Q: What does r2SCAN, without spin-orbit coupling, at 300 K give for tetragonal ZnIn₂SnP₄ (I4̄, #82)?
A: The DOS effective mass of electrons mde is 0.09 m0 and the hole density-of-states effective mass is 1.24 m0.